Computed values

- PtAuSn8 (space group C222, No. 21): PBE cell volume (20 atoms) 508.8 Å³
- La3Co2Al3 (space group Cmcm, No. 63): r2SCAN cell volume (32 atoms) 704.3 Å³
- HfTaC2 (space group Pm, No. 6): PET-MAD-S 1.6 (machine-learned potential) cell volume 140.6 Å³, number of atoms in the cell 12, volume per atom 11.72 Å³
- cristobalite SiO2 (space group P41212, No. 92): r²SCAN+rVV10 cell volume (12 atoms) 161.8 Å³
- LiMnTa2O6 (space group R3, No. 146): r2SCAN cell volume (hexagonal axes, 30 atoms) 332.4 Å³
- MnTe4 (space group P4/mcc, No. 124): LDA (remark: not the ground state) cell volume 276.1 Å³, number of formula units Z 2, volume per atom 27.61 Å³
- VFe2CoN (space group Pmmm, No. 47): PBEsol (remark: doubtful) cell volume 51.55 Å³, number of formula units Z 1
- Si3CO8 (space group C2, No. 5): MACE-MPA-0 (machine-learned potential) cell volume (24 atoms) 296.0 Å³